1. CaMn2C2 in Fddd, ISPIN = 1: RPA@PBEsol (remark: doubtful: it includes the strain energy of another functional's geometry) energy relative to the FM-initialized state 37.97 meV per Mn atom